Calculations on orthorhombic AlTi3Rh6Ir6 (Fmm2) with PET-OMAD-S (machine-learned potential) yield a unit cell volume of 884.9 Å³ and a number of formula units Z of 4.
With PET-MAD-S 1.6 (machine-learned potential), we obtain for monoclinic tungsten trioxide (P2_1/c) a volume of the conventional unit cell of 433.4 Å³ and a number of atoms in the cell of 32.
Calculations on monoclinic InSe (indium monoselenide) (C2/m) with HSE06+D3 yield a volume of the unit cell (8 atoms) of 225.6 Å³.
Calculations on rhombohedral RuNb2Ti2 (R-3m) with rev-vdW-DF2 yield a unit-cell volume (hexagonal axes) of 246.0 Å³ and a number of atoms in the cell of 15.
Calculations on corundum-type vanadium sesquioxide (R-3c) with PBE yield a volume of the conventional unit cell (hexagonal axes) of 293.1 Å³, a number of atoms in the cell of 30 and a volume per atom of 9.769 Å³.
Calculations on rock-salt ZnO (Fm-3m) with revTPSS yield a unit cell volume of 78.61 Å³ and a number of formula units Z of 4.
Calculations on Fe2CoNi (P4mm) with PBEsol yield a cell volume (12 atoms) of 131.5 Å³.
Calculations on monoclinic Pb2Ge3Si3 (Pm) with LDA yield a unit cell volume of 201.9 Å³ and a number of formula units Z of 1.
Calculations on orthorhombic CoBaSi2 (Pmmn) with SevenNet-0 (machine-learned potential) yield a volume of the unit cell (Z = 2) of 162.4 Å³ and a volume per atom of 20.30 Å³.
Calculations on rhombohedral MoTa (R-3m) with PET-OMat-S (machine-learned potential) yield a cell volume (hexagonal axes) of 405.3 Å³, a number of atoms in the cell of 24 and a volume per atom of 16.89 Å³.
With PET-OMAD-S (machine-learned potential), we obtain for rhombohedral ordered PbSe0.5Te0.5 (R-3m) a unit-cell volume (hexagonal axes) of 370.3 Å³ and a number of atoms in the cell of 12.
With PET-MAD-S 1.6 (machine-learned potential), we obtain for hexagonal WTi2C2Si (P-6m2) a volume of the conventional unit cell (12 atoms) of 142.9 Å³.
Calculations on orthorhombic Al3InN2Sb2 (Cmm2) with PET-OMAD-S (machine-learned potential) yield a unit-cell volume of 308.6 Å³, a number of formula units Z of 2 and a volume per atom of 19.29 Å³.
Calculations on tetragonal MgCu2I4 (P-42m) with r2SCAN+rVV10 yield a unit cell volume of 221.9 Å³ and a number of atoms in the cell of 7.
Calculations on tetragonal ordered ZnS0.4Se0.2Te0.4 (I-4m2) with LDA yield a volume of the conventional unit cell (20 atoms) of 444.4 Å³.
Calculations on tetragonal AuRhMn (P4/nmm) with PBEsol yield a conventional cell volume of 88.01 Å³ and a number of atoms in the cell of 6.
Calculations on orthorhombic CoFe3Mn2Sc2C2 (Fmmm) with PET-OMat-S (machine-learned potential) yield a cell volume V of 457.4 Å³ and a number of atoms in the cell of 40.
With r2SCAN+rVV10, we obtain for orthorhombic Cs2C2O4 (cesium oxalate) (Pbam) a unit cell volume of 289.6 Å³, a number of formula units Z of 2 and a volume per atom of 18.10 Å³.
With r2SCAN, we obtain for trigonal Re3BC (P-3m1) a conventional cell volume (10 atoms) of 111.0 Å³.
With optPBE-vdW, we obtain for tetragonal Sn3PtBa (I4mm) a unit cell volume of 281.3 Å³, a number of atoms in the cell of 10 and a volume per atom of 28.13 Å³.
With r2SCAN+D3(BJ)-ATM, we obtain for trigonal Zn2MgS2Se (P3m1) a conventional cell volume of 256.7 Å³, a number of formula units Z of 2 and a volume per atom of 21.39 Å³.
Calculations on monoclinic SnGeSi6O16 (C2) with PBEsol yield a unit cell volume of 739.3 Å³ and a number of formula units Z of 2.
With HSE06, we obtain for Tl2Ti2O5 (C2/m) a conventional cell volume (Z = 2) of 295.4 Å³.
With r2SCAN, we obtain for monoclinic Ca2Na4SiP4 (Cc) a cell volume of 999.7 Å³, a number of atoms in the cell of 44 and a volume per atom of 22.72 Å³.
Calculations on rhombohedral CdGeCl6 (R-3) with r2SCAN yield a cell volume (hexagonal axes, 24 atoms) of 557.9 Å³.
With r2SCAN+rVV10, we obtain for rhombohedral Bi8Te3 (R-3m) a unit cell volume (hexagonal axes, 33 atoms) of 1162 Å³ and a volume per atom of 35.20 Å³.
With PBEsol, we obtain for rhombohedral Sn3GeC10 (R3m) a unit cell volume (hexagonal axes) of 461.5 Å³ and a number of formula units Z of 3.
Calculations on half-Heusler NiScSb (F-43m) with r2SCAN yield a unit cell volume (Z = 4) of 224.4 Å³.
With r2SCAN, we obtain for triclinic Cu5O8Se2Cl2 (P-1) a cell volume of 243.8 Å³ and a number of atoms in the cell of 17.
Calculations on trigonal ordered InP0.5As0.25Sb0.25 (P3m1) with AM05 yield a unit-cell volume of 227.6 Å³ and a number of atoms in the cell of 8.
With r2SCAN+U, we obtain for triclinic VNiF8 (P-1) a unit cell volume (20 atoms) of 275.6 Å³ and a volume per atom of 13.78 Å³.
Calculations on hexagonal Al2O3 (alumina) (P6_3/mmc) with MACE-MPA-0 (machine-learned potential) yield a cell volume (10 atoms) of 93.12 Å³ and a volume per atom of 9.312 Å³.